First-principles data

With r²SCAN, we obtain for NaIrPb (P4/nmm) a volume of the conventional unit cell (6 atoms) of 137.9 Å³ and a volume per atom of 22.98 Å³.
With PBE, we obtain for CaNi2Si2 (I4/mmm) a cell volume (Z = 2) of 154.3 Å³.
Calculations on Mg2HfSnO6 (P4/mmm) with MACE-MPA-0 (machine-learned potential) yield a cell volume of 131.9 Å³ and a number of formula units Z of 1.
Calculations on ordered In0.75Ga0.25Se0.75S0.25 (P3m1) with PBE+D3(BJ) yield a conventional cell volume (8 atoms) of 218.5 Å³.
Calculations on ordered Ni2Si0.5Ge0.5 (Imma) with r²SCAN yield a volume of the unit cell (24 atoms) of 280.2 Å³.
Calculations on Sr2HfSnO6 (P4/mbm) with PBE yield a conventional cell volume (20 atoms) of 276.6 Å³ and a volume per atom of 13.83 Å³.
Calculations on ordered PbS0.5Se0.5 (P4/mmm) with PET-MAD-S 1.6 (machine-learned potential) yield a unit cell volume of 112.6 Å³, a number of atoms in the cell of 4 and a volume per atom of 28.16 Å³.
With PBE+U, we obtain for K4CuFeF8 (P4/mmm) a unit cell volume of 229.9 Å³ and a number of atoms in the cell of 14.
With PBEsol, we obtain for Cu2Ga6As3PTe4 (Fmm2) a unit cell volume of 1559 Å³, a number of atoms in the cell of 64 and a volume per atom of 24.36 Å³.
With PBEsol, we obtain for pyrite FeS2 (Pa-3) a volume of the unit cell (Z = 4) of 151.3 Å³.
With PBE+U, we obtain for Cs2CrV4O13 (Cm) a unit cell volume of 791.2 Å³, a number of atoms in the cell of 40 and a volume per atom of 19.78 Å³.
With WC, we obtain for MgZn2Si3N6 (P31m) a cell volume V of 127.7 Å³ and a number of formula units Z of 1.
Calculations on LiCaSb (Pnma) with r²SCAN+rVV10 yield a volume of the conventional unit cell (Z = 4) of 290.8 Å³ and a volume per atom of 24.23 Å³.
With r²SCAN+rVV10, we obtain for BaAs2 (Pc) a unit cell volume of 529.7 Å³, a number of formula units Z of 6 and a volume per atom of 29.43 Å³.
With PBEsol, we obtain for InAl5As6 (Pmm2) a unit cell volume of 284.5 Å³, a number of atoms in the cell of 12 and a volume per atom of 23.71 Å³.
Calculations on KAl2GeAs (P3m1) with r²SCAN+rVV10 yield a cell volume (Z = 1) of 120.2 Å³.
With r²SCAN, we obtain for Hf4NiP (P4/mcc) a volume of the unit cell of 213.6 Å³ and a number of formula units Z of 2.
With WC, we obtain for BiCrF6 (R-3) (remark: doubtful: it relaxed to a cell whose proportions differ from the given one's by over 8%) a unit cell volume (hexagonal axes, 24 atoms) of 342.5 Å³.
Calculations on NaZrO3 (C2/m) with PBEsol yield a cell volume (Z = 4) of 264.3 Å³ and a volume per atom of 13.21 Å³.
With r²SCAN+SOC, we obtain for Nb10SnPb (C2/m) a cell volume V (Z = 2) of 448.0 Å³.
With r²SCAN, we obtain for ScMgMo (P4/nmm) a unit cell volume of 121.9 Å³ and a number of atoms in the cell of 6.
Calculations on TaI3Cl2 (P-1) with r²SCAN+rVV10 yield a unit-cell volume of 419.8 Å³, a number of atoms in the cell of 12 and a volume per atom of 34.98 Å³.
With r²SCAN, we obtain for BaSr2PN (P63/mmc) a conventional cell volume (30 atoms) of 810.9 Å³.
With r²SCAN+rVV10, we obtain for metaboric acid (HBO2) (P32) a cell volume V of 79.56 Å³ and a number of atoms in the cell of 12.